Computed values

formula  space group  functional  result
Sn2GeAsP2  Fmm2  DFT (r2SCAN)  elastic constant (C44) 23.5 GPa; elastic constant (C55) 20.4 GPa; elastic constant (C66) 63.4 GPa
SFWO  P-1  r²SCAN+U  mean Bader basin volume (Sr) 15.9 Å³; mean Bader basin volume (Fe) 8.9 Å³; mean Bader basin volume (W) 8.4 Å³; mean Bader basin volume (O) 12.9 Å³
FeZnSi2O6  C2/c  r²SCAN+U  highest phonon frequency 1124 cm-1; highest longitudinal phonon frequency at gamma 1124 cm-1; mean phonon frequency 462 cm-1; Debye temperature of the mean phonon frequency 887 K; widest phonon gap 58 cm-1; zero point energy 86.0 meV/atom
Zn2CdCu3Te6  P3m1  MACE-MPA-0 (machine-learned potential)  bulk modulus 43 GPa